[r²SCAN+rVV10] triclinic C14H22I2N2O4PtS2 (P-1): average QTAIM charge of N = -1.28 e, average QTAIM charge of H = 0.14 e, average QTAIM charge of Pt = 0.38 e, average QTAIM charge of C = 0.17 e, average QTAIM charge of O = -1.29 e, average QTAIM charge of S = 1.24 e
[r²SCAN+U] monoclinic Pd2CuAgF8 (C2/m): average QTAIM charge of Ag = 1.00 e, average QTAIM charge of Cu = 1.47 e, average QTAIM charge of Pd = 1.35 e, average QTAIM charge of F = -0.65 e